First-principles data

Calculations on Ca2Tl3Al in Cm with HSE12 yield a volume of the conventional unit cell of 328.1 Å³ and a number of atoms in the cell of 12.